Calculated properties

crystal & space group & functional & calculated absolute offset from 1.7 eV of the G₀W₀ energy gap E$_g$ including spin-orbit interaction [eV] \\
\hline
Cs2 I6 Po1 & Fm$\bar{3}$m & derived from G0W0@r²SCAN (with r²SCAN's spin-orbit coupling added) & 0.53 \\
Ba2Zn2As2O & P-6m2 & derived from G0W0@r²SCAN (with r²SCAN's spin-orbit coupling added) & 0.52 \\
Ba1 H1 Sb1 Zn1 & P3m1 & derived from G0W0@r²SCAN (with r²SCAN's spin-orbit coupling added) & 0.03 \\